Pd20Ba3O40 (space group Cm) was studied in r2SCAN, where its total spin moment per formula unit equals 6.00 μB.
Within HSE06, Au2TiAl (space group P4/mmm) is found to have a total spin moment per formula unit of 1.20 μB.
Ti4Be2MgN6 (space group R3m) was studied in r2SCAN, where its total spin moment per formula unit equals 0.00 μB.
Within r2SCAN, CoAgTl2F6 (space group Fm-3m) is found to have a total spin moment per formula unit of 0.00 μB.